DFT results

compound  symmetry  theory  result
Al5NiSc3  No. 189  DFT (LDA)  cell volume V 151.5 Å³; number of formula units Z 1
Ba3ZrNb2O9  P4/mmm  DFT (r2SCAN)  cell volume V 212.1 Å³; number of formula units Z 1
MnLi2Cl4  No. 65  DFT-PBEsol  cell volume V (14 atoms) 267.1 Å³
U3CeNa3Se8  No. 166  r2SCAN+rVV10  cell volume V (hexagonal axes) 1260 Å³; number of atoms in the cell 45
MoPt2-type Pt2V  No. 71  r2SCAN+SOC  cell volume V 86.24 Å³; number of formula units Z 2; volume per atom 14.37 Å³
Bi14Cd8Ba11  No. 12  r2SCAN+rVV10  cell volume V (Z = 2) 2377 Å³
Hg4SeTe3  P3m1  DFT-PBEsol  cell volume V 264.6 Å³; number of formula units Z 1
ordered Si0.25Ge0.75S2  No. 5  SevenNet-l3i5 (machine-learned potential)  cell volume V (24 atoms) 584.8 Å³